formula	symmetry	method	result
AuCs$_{5}$PoO$_{2}$	P4/mmm, no. 123	r2SCAN+rVV10	m* of holes parallel to the (001) plane 1.6 m_e; hole effective mass along c 10 m_e
TiBrCl	Pmn2$_{1}$, no. 31	r2SCAN+U+rVV10	hole effective mass along the a axis 7.0 m_e; b-axis hole effective mass 10 m_e
Nb$_{3}$SeI$_{6}$Br	P3m1, no. 156	r2SCAN+rVV10	m* of holes parallel to the (001) plane 5.1 m_e; hole effective mass along c 4.3 m_e
C$_{11}$H$_{15}$NO$_{3}$	P-1, no. 2	r2SCAN+rVV10	hole effective mass m$_{h}$* at 3° to the [01−1] axis 1.5 m_e; hole effective mass m$_{h}$* at 15° to the [110] axis 15 m_e; effective mass of holes at 29° to the bc-plane normal 26 m_e
NiV$_{2}$O$_{6}$ (nickel metavanadate)	Amm2, no. 38	r2SCAN+U	hole effective mass along the a axis 4.7 m_e; b-axis hole effective mass 7.0 m_e; hole effective mass along c 34 m_e
Tl3NpSb2Te6	C2/m	r2SCAN+rVV10	hole effective mass at 5° from the c axis 0.61 m_e; effective mass of holes at 5° to the bc-plane normal 0.86 m_e; b-axis hole effective mass 1.4 m_e
TlPdF4	C2/c	r2SCAN meta-GGA	effective mass of holes at 16° to the ab-plane normal 2.8 m_e; m* of holes at 16° from the a-axis 5.1 m_e; b-axis hole effective mass 6.3 m_e
K2Al2H2O3	C2/m	r2SCAN meta-GGA	hole effective mass m$_{h}$* at 6° to the [10−1] axis 1.4 m_e; b-axis hole effective mass 1.9 m_e; effective mass of holes at 22° to the ab-plane normal 1.9 m_e
red lead (Pb$_{3}$O$_{4}$)	-	r2SCAN meta-GGA	m* of holes parallel to the (001) plane 1.9 m_e; hole effective mass along c 1.5 m_e
Cs4AuI2Cl	P2/m	r2SCAN+rVV10	b-axis hole effective mass 2.5 m_e; hole effective mass m$_{h}$* at 9° to the [10−1] axis 2.7 m_e; hole effective mass m$_{h}$* at 8° to the [101] axis 4.8 m_e
KNa$_{2}$ScBr$_{6}$ (potassium sodium scandium bromide)	R3, no. 146	r2SCAN+rVV10	m* of holes parallel to the (001) plane 20 m_e; hole effective mass along c 9.7 m_e
Mg$_{2}$Ga$_{2}$S$_{5}$ (magnesium gallium sulfide)	P-3m1, no. 164	r2SCAN+rVV10	m* of holes parallel to the (001) plane 1.4 m_e